Calculated properties

r²SCAN predicts that Mg$_4$PdAg$_2$ (R$\bar{3}$m, No. 166) has a cell volume V (hexagonal axes) of 401.5 Å³ and a number of formula units Z of 3.
r²SCAN gives Ti$_3$SiO (Cmcm, No. 63) a cell volume V (20 atoms) of 259.2 Å³ and a volume per atom of 12.96 Å³.